DFT results

Calculations on nickel germanide (NiGe) (space group #129) with r2SCAN, harmonic yield a first phonon band gap edge ratio from r2SCAN (upper/lower, 1 when there is no gap) of 1, a zero-point energy (r2SCAN) of 31.6 meV atom⁻¹ and a vib. entropy (298 K, r2SCAN) of 64.4 J/(mol K).
With r2SCAN, harmonic, we obtain for Ba₃ScHfZrO₈F (space group #99) a first phonon band gap edge ratio from r2SCAN (upper/lower, 1 when there is no gap) of 1, a zero-point energy (r2SCAN) of 51.9 meV atom⁻¹ and a vib. entropy (298 K, r2SCAN) of 380 J/(mol K).